Simulation summary

| formula | space group | system | functional | remark | result |
|---|---|---|---|---|---|
| AuGaSe2 | P42/m | holes | r2SCAN + spin-orbit coupling | - | max. power factor/τ (T = 300 K) 7.4 ×10¹⁰ W/(m K² s); max. power factor/τ (T = 600 K) 17 ×10¹⁰ W/(m K² s); max. power factor/τ (T = 900 K) 23 ×10¹⁰ W/(m K² s) |
| V2Zn3O8 | #64 | hole transport | HSE06 + spin-orbit coupling | - | max. power factor/τ (T = 300 K) 8.2 ×10¹⁰ W/(m K² s); max. power factor/τ (T = 600 K) 20 ×10¹⁰ W/(m K² s); max. power factor/τ (T = 900 K) 28 ×10¹⁰ W/(m K² s) |
| RuAsP | #31 | hole transport | HSE06 + spin-orbit coupling | - | (S²σ/τ)_max at T = 300 K subject to abs(S) ≥ 100 μV/K 15 ×10¹⁰ W/(m K² s) |
| KAs4O6N3 | #191 | electrons as charge carriers | HSE06 + spin-orbit coupling | - | (S²σ/τ)_max at T = 300 K subject to abs(S) ≥ 100 μV/K 3.2 ×10¹⁰ W/(m K² s) |
| Bi3AsSe3 | #11 | hole transport | r2SCAN + spin-orbit coupling | The undoped crystal's own electrons and holes change the coefficient by 10 μV/K or more up to 10¹⁹ per cm³ at 300 K, up to 10²⁰ at 600 K and up to 10²⁰ at 900 K, and the second set's often at heavier doping and lower temperature too. Those values, of which some even have their sign reversed, hang on the gap, and on giving electrons and holes the same relaxation time. r2SCAN usually makes a gap too narrow. HSE06 gives these bands a gap of 0.04 eV | (S²σ/τ)_max at T = 300 K subject to abs(S) ≥ 100 μV/K 6.3 ×10¹⁰ W/(m K² s); (S²σ/τ)_max at T = 600 K subject to abs(S) ≥ 100 μV/K 28 ×10¹⁰ W/(m K² s) |
| Ta2Bi2SrO9 | #41 | electrons as charge carriers | r2SCAN + spin-orbit coupling | - | max. power factor/τ (T = 300 K) 6.3 ×10¹⁰ W/(m K² s); max. power factor/τ (T = 600 K) 19 ×10¹⁰ W/(m K² s); max. power factor/τ (T = 900 K) 34 ×10¹⁰ W/(m K² s) |
| SrTe3O8 | #84 | hole transport | HSE06 + spin-orbit coupling | - | max. power factor/τ (T = 300 K) 19 ×10¹⁰ W/(m K² s); max. power factor/τ (T = 600 K) 33 ×10¹⁰ W/(m K² s); max. power factor/τ (T = 900 K) 43 ×10¹⁰ W/(m K² s) |
| GaBaGeH | #156 | electrons as charge carriers | r2SCAN + spin-orbit coupling | The undoped crystal's own electrons and holes change the coefficient by 10 μV/K or more up to 10¹⁸ per cm³ at 900 K, and the second set's often at heavier doping and lower temperature too. Those values hang on the gap, and on giving electrons and holes the same relaxation time. r2SCAN usually makes a gap too narrow. HSE06 gives these bands a gap of 0.81 eV | (S²σ/τ)_max at T = 300 K subject to abs(S) ≥ 100 μV/K 15 ×10¹⁰ W/(m K² s) |
| Ba2Sc2O5 | P4/mmm | holes | r2SCAN + spin-orbit coupling | - | max. power factor/τ (T = 300 K) 9.1 ×10¹⁰ W/(m K² s); max. power factor/τ (T = 600 K) 26 ×10¹⁰ W/(m K² s); max. power factor/τ (T = 900 K) 43 ×10¹⁰ W/(m K² s) |
| KAl(CO3)(OH)2 | Cmcm | electrons | r2SCAN + spin-orbit coupling | - | (S²σ/τ)_max at T = 300 K subject to abs(S) ≥ 100 μV/K 3.2 ×10¹⁰ W/(m K² s); (S²σ/τ)_max at T = 600 K subject to abs(S) ≥ 100 μV/K 12 ×10¹⁰ W/(m K² s) |
| AlGa7O12 | #2 | hole transport | r2SCAN + spin-orbit coupling | - | max. power factor/τ (T = 300 K) 13 ×10¹⁰ W/(m K² s); max. power factor/τ (T = 600 K) 20 ×10¹⁰ W/(m K² s); max. power factor/τ (T = 900 K) 22 ×10¹⁰ W/(m K² s) |
| In2BaTe4 | #66 | electrons as charge carriers | HSE06 + spin-orbit coupling | - | (S²σ/τ)_max at T = 300 K subject to abs(S) ≥ 100 μV/K 2.2 ×10¹⁰ W/(m K² s); (S²σ/τ)_max at T = 600 K subject to abs(S) ≥ 100 μV/K 15 ×10¹⁰ W/(m K² s) |
| LaCuSn | P63/mmc | electrons | HSE06 + spin-orbit coupling | - | max. power factor/τ (T = 300 K) 1.4 ×10¹⁰ W/(m K² s); max. power factor/τ (T = 900 K) 12 ×10¹⁰ W/(m K² s) |
| Cu2CaO4 | #53 | electrons as charge carriers | r2SCAN + spin-orbit coupling | The undoped crystal's own electrons and holes change the coefficient by 10 μV/K or more up to 10¹⁸ per cm³ at 900 K, and the second set's often at heavier doping and lower temperature too. Those values hang on the gap, and on giving electrons and holes the same relaxation time. r2SCAN usually makes a gap too narrow | max. power factor/τ (T = 300 K) 25 ×10¹⁰ W/(m K² s); max. power factor/τ (T = 600 K) 48 ×10¹⁰ W/(m K² s); max. power factor/τ (T = 900 K) 58 ×10¹⁰ W/(m K² s) |
| PtAgAsS2 | #36 | electrons as charge carriers | HSE06 + spin-orbit coupling | - | (S²σ/τ)_max at T = 300 K subject to abs(S) ≥ 100 μV/K 10 ×10¹⁰ W/(m K² s) |
| Ga4SrBaO8 | #44 | hole transport | HSE06 + spin-orbit coupling | - | max. power factor/τ (T = 300 K) 11 ×10¹⁰ W/(m K² s); max. power factor/τ (T = 600 K) 14 ×10¹⁰ W/(m K² s); max. power factor/τ (T = 900 K) 13 ×10¹⁰ W/(m K² s) |